First-principles data

r²SCAN+rVV10 gives amorphous Al68Y32 oxide (remark: a learned potential made the glass) a phonon entropy Sph (T = 300 K) of 1.92 k_B per atom and a zero-point vibrational energy (ZPVE) of 81.0 meV/atom. r²SCAN+rVV10 gives Y2InP (R-3m, no. 166) an E_hull of 76 meV/atom, a cohesive energy of the solid of 4.90 eV atom⁻¹, a N(EF) of 0.43 per eV per atom, an unrenormalised electronic heat capacity coefficient of 4.00 mJ/(mol K²) and a volumetric mass density of 5.17 g/cc. PBEsol+DMFT gives CoNi2 (Immm, no. 71) a linear specific heat coefficient γ of 73.98 mJ/(mol K²). r2SCAN predicts that ZnMnCrS4 (Imma, no. 74) has a phonon contribution to the entropy (T = 50 K) of 11.9 J/(mol K), a phonon contribution to the entropy (T = 100 K) of 49.0 J/(mol K), a phonon contribution to the entropy (T = 200 K) of 127.4 J/(mol K), a phonon contribution to the entropy (T = 298 K) of 186.9 J/(mol K), a phonon contribution to the entropy (T = 600 K) of 301.7 J/(mol K) and a phonon contribution to the entropy (T = 1000 K) of 389.2 J/(mol K). r2SCAN gives hexagonal Laves phase FeBe2 a Cv(50 K) of 2.1 J/(mol K), a Cv(100 K) of 13.5 J/(mol K), a Cv(200 K) of 36.9 J/(mol K), a Cv(298 K) of 51.3 J/(mol K), a Cv(600 K) of 67.2 J/(mol K) and a Cv(1000 K) of 72.0 J/(mol K). r²SCAN+DMFT at 600 K with a fixed double counting gives V4AlC3 MAX phase a magnetic-ion contribution to the states at the poorer edge of the DMFT gap (0 if there is no gap or a wide band sets it) of 0.00 % and an electronic heat capacity coefficient by DMFT of 8.16 mJ/(mol K²). PBEsol+DMFT predicts that epsilon-Ti2N (P42/mnm) (-1.2% biaxial strain in the (100) plane) has a linear specific heat coefficient γ of 4.398 mJ/(mol K²). r2SCAN predicts that PtIn6Ga2O8 (Fm-3m, no. 225) has a Cv(50 K) of 75 J/(mol K), a Cv(100 K) of 173 J/(mol K), a Cv(200 K) of 298 J/(mol K), a Cv(298 K) of 354 J/(mol K), a Cv(600 K) of 405 J/(mol K) and a Cv(1000 K) of 416 J/(mol K). r2SCAN gives half-Heusler MnPtSn (F-43m, no. 216) an E_hull of 0.0 meV/atom, a cohesive energy of the solid of 4.61 eV atom⁻¹, a N(EF) of 0.56 per eV per atom, an unrenormalised electronic heat capacity coefficient of 3.96 mJ/(mol K²), a volumetric mass density of 10.25 g/cc and a formation enthalpy with spin-orbit coupling of -0.538 eV atom⁻¹. r2SCAN predicts that Co2RuIr2 (C2/m) has an E_hull of 113 meV/atom, a cohesive energy of the solid of 5.91 eV atom⁻¹, a N(EF) of 0.96 per eV per atom, an unrenormalised electronic heat capacity coefficient of 11.35 mJ/(mol K²), a volumetric mass density of 15.66 g/cc and a formation enthalpy with spin-orbit coupling of 0.078 eV atom⁻¹. PBEsol+DMFT gives RhCo3O (Pm-3m) a linear specific heat coefficient γ of 81.35 mJ/(mol K²). r2SCAN predicts that Ca2AuZn7 (P-4m2, no. 115) has an E_hull of 60 meV/atom, a cohesive energy of the solid of 2.10 eV atom⁻¹, a N(EF) of 0.45 per eV per atom, an unrenormalised electronic heat capacity coefficient of 10.5 mJ/(mol K²), a volumetric mass density of 6.50 g/cc and a formation enthalpy with spin-orbit coupling of -0.314 eV atom⁻¹. PBEsol+DMFT predicts that the RhCo4 (110) surface (I4/mmm, no. 139) (3.6 Å film) has a linear specific heat coefficient γ of 199.15 mJ/(mol K²). r2SCAN gives ZrNi6Al (P4/mmm, no. 123) an E_hull of 10 meV/atom, a cohesive energy of the solid of 5.07 eV atom⁻¹, a N(EF) of 0.51 per eV per atom, an unrenormalised electronic heat capacity coefficient of 9.68 mJ/(mol K²) and a volumetric mass density of 8.23 g/cc. PBEsol+DMFT predicts that CVMo (P2/m, no. 10) has a linear specific heat coefficient γ of 4.374 mJ/(mol K²). When CVMo (hexagonal) is measured, the Sommerfeld coefficient is 3.15 mJ/(mol K²) (low-temperature specific heat). r2SCAN predicts that LiCo5Al6 (Cmmm, no. 65) has an E_hull of 35 meV/atom, a cohesive energy of the solid of 4.34 eV atom⁻¹, a N(EF) of 0.34 per eV per atom, an unrenormalised electronic heat capacity coefficient of 9.6 mJ/(mol K²) and a volumetric mass density of 5.50 g/cc. PBEsol+DMFT predicts that Mo2Al3 (I4/mmm, no. 139) (+2.4% biaxial strain in the (001) plane) has a linear specific heat coefficient γ of 6.650 mJ/(mol K²). r2SCAN gives Y6C2Se2S (C2/m, no. 12) an E_hull of 12 meV/atom, a cohesive energy of the solid of 5.81 eV atom⁻¹, a N(EF) of 0.30 per eV per atom, an unrenormalised electronic heat capacity coefficient of 7.8 mJ/(mol K²) and a volumetric mass density of 5.11 g/cc. r²SCAN+rVV10 gives amorphous Si78Y22 oxynitride with 73% N (remark: a learned potential made the glass) a phonon entropy Sph (T = 300 K) of 1.55 k_B per atom and a zero-point vibrational energy (ZPVE) of 100 meV/atom. PBEsol+DMFT gives MoWC2 (P63/mmc, no. 194) a linear specific heat coefficient γ of 2.312 mJ/(mol K²). r2SCAN gives BaSr2Ge3O9 (P-1) a Cv(50 K) of 66 J/(mol K), a Cv(100 K) of 147 J/(mol K), a Cv(200 K) of 240 J/(mol K), a Cv(298 K) of 288 J/(mol K), a Cv(600 K) of 345 J/(mol K) and a Cv(1000 K) of 363 J/(mol K). PET-MAD, harmonic, at constant volume, on a structure that the potential relaxed and DFT didn't predicts that Al2Sn2O5 (P2/c, no. 13) has a harmonic vibrational heat capacity at T = 298 K using a machine-learning force field (MLFF) of 165.6 J/(mol K). r²SCAN+rVV10 gives WMoTe2Se2 (P3m1, no. 156) a phonon contribution to the entropy (T = 50 K) of 19.8 J/(mol K), a phonon contribution to the entropy (T = 100 K) of 64.8 J/(mol K), a phonon contribution to the entropy (T = 200 K) of 143.4 J/(mol K), a phonon contribution to the entropy (T = 298 K) of 197.4 J/(mol K), a phonon contribution to the entropy (T = 600 K) of 298.8 J/(mol K) and a phonon contribution to the entropy (T = 1000 K) of 374.4 J/(mol K). r²SCAN+rVV10 predicts that KTi2Se4 (P2/m, no. 10) has an E_hull of 4 meV/atom, a cohesive energy of the solid of 4.49 eV atom⁻¹, a N(EF) of 0.47 per eV per atom, an unrenormalised electronic heat capacity coefficient of 7.70 mJ/(mol K²) and a volumetric mass density of 4.13 g/cc.